First-principles data

Crystal	Space group	System	Method	Remark	Result
cubic Pt(100) on top of cubic ScSe(100)	-	-	r2SCAN+rVV10	-	work of separation 3.84 J/m²; shortest distance across 2.76 Å; contact potential 2.80 eV
Ti$_4$Fe	I4/m	+0.8% equibiaxial strain in (001)	BEEF-vdW	-	calculated band gap 0.0 eV
melt-quenched amorphous Ge$_{32}$As$_{24}$Te$_{44}$	-	-	r²SCAN	a learned potential made the glass	static dielectric constant 21.653
Ag2Nb4O11	R-3c	-	r²SCAN	-	field gradient Vzz (Ag) 1.79 ×10²¹ V/m²; field gradient's asymmetry (Ag) 0.00
La8PdAl2	C2/m	-	r²SCAN	-	interband ε2 (3 eV) 11; interband ε2 (5 eV) 4.9
Cu$_2$MgGeTe$_4$	I$\bar{4}$2m	Cu$_{\mathrm{Mg}}$, growth conditions most conducive to defect formation	r2SCAN+rVV10 with HSE06 band edges	-	formation energy with Fermi level in mid gap -0.02 eV
Y$_3$Pt	Pnma	-	r²SCAN	-	density 6.84 g/cm³; energy above competing phases -7 meV/atom; cohesive energy 5.27 eV/atom; states at Fermi level 0.97 per eV per atom
LiSm2FeO6	R-3	-	r2SCAN+U	-	mean Bader basin volume (Li) 2.6 Å³; mean Bader basin volume (Sm) 14.6 Å³; mean Bader basin volume (Fe) 5.9 Å³; mean Bader basin volume (O) 11.5 Å³